Computed values

r2SCAN+rVV10 predicts that B2 EuSe has a Re(ε) at 633 nm of 6.7 and an imaginary part of the relative permittivity at 633 nm of 0.96.

HSE predicts that the Ti5Mo (001) surface [P-1, #2] (6.6 Å thin film) has a DOS within ~0.2 eV of EF of 1.139 states/eV per atom.

GGA-PBEsol gives Hg2AgAlS4 [I-42m, #121] an electron band mass of 0.09 m0.

r²SCAN gives Y2Ga2Sn [Cmmm, #65] a lightness in the CIE L*a*b* color space of 76, a redness (a*) of 4, a CIELAB yellow-blue coordinate b* of 1 and a CIELAB chroma of 4.